Computed values

MACE-MPA-0 (machine-learned potential) gives TlGaSe2 (thallium gallium diselenide) (space group I4/mcm, tetragonal) a unit cell volume (16 atoms) of 447.9 Å³ and a volume per atom of 27.99 Å³. r²SCAN+D3(BJ) predicts that Zr3S3Se2Te (space group P3m1, trigonal) has a conventional cell volume of 224.3 Å³, a number of atoms in the cell of 9 and a volume per atom of 24.92 Å³. r2SCAN predicts that BaO2H2(O2) (space group C2/c, monoclinic) has a unit cell volume of 310.0 Å³, a number of formula units Z of 4 and a volume per atom of 11.07 Å³. BEEF-vdW gives TiMnCoSn (space group F-43m) a volume of the conventional unit cell of 224.9 Å³ and a number of atoms in the cell of 16.